Ca₃Co₂O₇ in Cc, monoclinic by r2SCAN+U shifted to the HSE06 gap -> n(0) 3.10, high-frequency dielectric constant 9.59, refractive index n (λ = 589 nm) 3.08, long-wavelength refractive-index anisotropy 0.412, birefringence at a wavelength of 589 nm 0.770, photon energy hν at the 1 per micron onset of direct absorption 1.39 eV
SrZnOSe in Cmc21 by r2SCAN shifted to the HSE06 gap -> n(0) 2.12, high-frequency dielectric constant 4.51, refractive index n (λ = 589 nm) 2.21, long-wavelength refractive-index anisotropy 0.142, birefringence at a wavelength of 589 nm 0.178, Vd 17
Rb2BaThO4 in P2/m by r2SCAN shifted to the HSE06 gap -> n(0) 1.82, high-frequency dielectric constant 3.33, refractive index n (λ = 589 nm) 1.86, long-wavelength refractive-index anisotropy 0.081, birefringence at a wavelength of 589 nm 0.090, Vd 36
K2LiBe2F7 in P-421m by r2SCAN shifted to the HSE06 gap -> n(0) 1.34, high-frequency dielectric constant 1.80, refractive index n (λ = 589 nm) 1.35, long-wavelength refractive-index anisotropy 0.002, birefringence at a wavelength of 589 nm 0.002, Vd 130
LiBBr₄ in P4̄2c, tetragonal by r2SCAN+rVV10 shifted to the HSE06 gap -> n(0) 1.77, high-frequency dielectric constant 3.13, refractive index n (λ = 589 nm) 1.80, long-wavelength refractive-index anisotropy 0.004, birefringence at a wavelength of 589 nm 0.003, Vd 40
Na2LaScTe4 in P2/m by r2SCAN+rVV10 shifted to the HSE06 gap -> n(0) 2.69, high-frequency dielectric constant 7.24, refractive index n (λ = 589 nm) 3.21, long-wavelength refractive-index anisotropy 0.212, birefringence at a wavelength of 589 nm 0.481, photon energy hν at the 1 per micron onset of direct absorption 2.34 eV
CaIn₂As₂ in R3̄m, rhombohedral by r2SCAN+rVV10 shifted to the HSE06 gap -> n(0) 3.44, high-frequency dielectric constant 11.8, refractive index n (λ = 589 nm) 4.02, long-wavelength refractive-index anisotropy 0.360, birefringence at a wavelength of 589 nm 0.303, photon energy hν at the 1 per micron onset of direct absorption 0.73 eV
Ag₂Mn₃V₃O₁₂ in C2/c, monoclinic by r2SCAN+U shifted to the HSE06 gap -> n(0) 2.42, high-frequency dielectric constant 5.88, refractive index n (λ = 589 nm) 2.52, long-wavelength refractive-index anisotropy 0.144, birefringence at a wavelength of 589 nm 0.640, photon energy hν at the 1 per micron onset of direct absorption 1.25 eV
C5H8O3 in C2/c by r2SCAN+rVV10 shifted to the HSE06 gap -> n(0) 1.57, high-frequency dielectric constant 2.45, refractive index n (λ = 589 nm) 1.58, long-wavelength refractive-index anisotropy 0.142, birefringence at a wavelength of 589 nm 0.148, Vd 74
ThTe₃ (thorium tritelluride) in P2₁/m, monoclinic by r2SCAN+rVV10 shifted to the HSE06 gap -> n(0) 3.19, high-frequency dielectric constant 10.2, refractive index n (λ = 589 nm) 3.69, long-wavelength refractive-index anisotropy 0.968, birefringence at a wavelength of 589 nm 1.379, photon energy hν at the 1 per micron onset of direct absorption 1.20 eV
Rb₂Cu(O₂)Cl₄ in I4/mmm, tetragonal by r2SCAN+rVV10 shifted to the HSE06 gap -> n(0) 1.63, high-frequency dielectric constant 2.66, refractive index n (λ = 589 nm) 1.66, long-wavelength refractive-index anisotropy 0.089, birefringence at a wavelength of 589 nm 0.110, Vd 29
FrK4F5 in C2/m by r2SCAN shifted to the HSE06 gap -> n(0) 1.45, high-frequency dielectric constant 2.11, refractive index n (λ = 589 nm) 1.46, long-wavelength refractive-index anisotropy 0.007, birefringence at a wavelength of 589 nm 0.007, Vd 84
MnCr2S4 in C2/m by r2SCAN shifted to the HSE06 gap -> n(0) 2.98, high-frequency dielectric constant 8.87, refractive index n (λ = 589 nm) 3.53, long-wavelength refractive-index anisotropy 0.143, birefringence at a wavelength of 589 nm 0.382, photon energy hν at the 1 per micron onset of direct absorption 2.20 eV
CaMgZn2O4 in I-42m by r2SCAN shifted to the HSE06 gap -> n(0) 1.82, high-frequency dielectric constant 3.32, refractive index n (λ = 589 nm) 1.86, long-wavelength refractive-index anisotropy 0.029, birefringence at a wavelength of 589 nm 0.029, Vd 26
TlScS₂ in P6₃/mmc, hexagonal by r2SCAN shifted to the HSE06 gap -> n(0) 2.71, high-frequency dielectric constant 7.33, refractive index n (λ = 589 nm) 2.92, long-wavelength refractive-index anisotropy 0.096, birefringence at a wavelength of 589 nm 0.112, photon energy hν at the 1 per micron onset of direct absorption 3.23 eV
Ba₂BiAt in R3̄m, rhombohedral by r2SCAN+rVV10 shifted to the HSE06 gap -> n(0) 2.63, high-frequency dielectric constant 6.92, refractive index n (λ = 589 nm) 3.09, long-wavelength refractive-index anisotropy 0.036, birefringence at a wavelength of 589 nm 0.006, photon energy hν at the 1 per micron onset of direct absorption 1.55 eV